Computed values

Compound; Space group; System; Functional; Remark; Result
AgCuS; Cmcm; -; r²SCAN + SOC; The undoped crystal's own electrons and holes change the coefficient by 10 μV/K or more up to 10¹⁹ per cm³ at 600 K and up to 10²⁰ at 900 K, and the second set's often at heavier doping and lower temperature too. Those values, of which some even have their sign reversed, hang on the gap, and on giving electrons and holes the same relaxation time. r2SCAN usually makes a gap too narrow. HSE06 gives these bands a gap of 1.04 eV; "300 K intrinsic carrier concentration 8.9e+15 cm^-3; 600 K intrinsic carrier concentration 1.5e+18 cm^-3; 900 K intrinsic carrier concentration 1.1e+19 cm^-3"
rhombohedral SrIn2P2; R-3m; lattice parameters set to CaIn2P2 values; HSE06; -; calculated lowest direct bandgap 1.169 eV
half-Heusler TaIrGe; -; -; r²SCAN; -; atomic volume 17.9 Å3/atom
tetragonal Ag2InGaTe4; I-4; hole carriers; HSE06 + SOC; -; "thermoelectric power at 300 K and a carrier density of 1e+18 cm⁻³ 414 uV/K; thermoelectric power at 300 K and a carrier density of 1e+19 cm⁻³ 236 uV/K; thermoelectric power at 300 K and a carrier density of 1e+20 cm⁻³ 98 uV/K; thermoelectric power at 300 K and a carrier density of 1e+21 cm⁻³ 28 uV/K"
CaNi4As2; P42/mnm; -; r²SCAN; -; "volume-normalised absorption cross-section of a small spherical particle in water over 400–700 nm 23 μm²/μm³; volume-normalised absorption cross-section of a small spherical particle in water over 700–1350 nm 6.4 μm²/μm³"
orthorhombic BaPb; Cmcm; -; r²SCAN + SOC; The undoped crystal's own electrons and holes change the coefficient by 10 μV/K or more up to 10²¹ per cm³ at 300 K, up to 10²¹ at 600 K and up to 10²¹ at 900 K, and the second set's often at heavier doping and lower temperature too. Those values, of which some even have their sign reversed, hang on the overlap, and on giving electrons and holes the same relaxation time. r2SCAN can close a real gap. HSE06 gives these bands no gap; "σaa/τ at zero doping and T = 300 K 81 ×10¹⁸ per Ω m s; σaa/τ at zero doping and T = 600 K 81 ×10¹⁸ per Ω m s; σaa/τ at zero doping and T = 900 K 82 ×10¹⁸ per Ω m s; σb/τ (undoped, 300 K) 20 ×10¹⁸ per Ω m s; σb/τ (undoped, 600 K) 21 ×10¹⁸ per Ω m s; σb/τ (undoped, 900 K) 24 ×10¹⁸ per Ω m s"
tetragonal LaRhPdGe2; P4/nmm; -; r²SCAN; -; "Pd 4d electron count per atom (filled states) 9.2; centroid of the occupied Pd 4d PDOS (EF = 0) -3.84 eV; Ge 4s electron count per atom (filled states) 1.4; centroid of the occupied Ge 4s PDOS (EF = 0) -8.95 eV; Ge 4p electron count per atom (filled states) 2.7; centroid of the occupied Ge 4p PDOS (EF = 0) -3.36 eV"
orthorhombic RbZnMoF6; Imma; -; r²SCAN+U; -; effective mass of electrons 0.55 m₀